r2SCAN+rVV10 predicts that Fm$\bar{3}$m Au(111) on top of Fm$\bar{3}$m Pd(111) has a work of separation (WoS) of 2.95 J m⁻², a shortest film–substrate distance of 2.63 Å and a ΔΦ (Au relative to Pd) of -0.0481 eV.

r2SCAN+rVV10 gives Fm$\bar{3}$m TaN(100) on top of Fm$\bar{3}$m Cu(100), lattice match 4 a work of separation (WoS) of 2.27 J m⁻², a shortest film–substrate distance of 2.07 Å and a ΔΦ (TaN relative to Cu) of -1.41 eV.

r2SCAN+rVV10 predicts that Pmmn TaNi$_{3}$(010) on top of Fm$\bar{3}$m HfO$_{2}$(111) (remark: this method failed a lab check: work of separation) has a work of separation (WoS) of 2.11 J m⁻².

r2SCAN+rVV10 predicts that P4/mbm V$_{3}$B$_{2}$(100) on top of P$\bar{4}$m2 CdZnTe$_{2}$(100) [zincblende (110)] (remark: this method failed a lab check: work of separation) has a work of separation (WoS) of 1.91 J m⁻².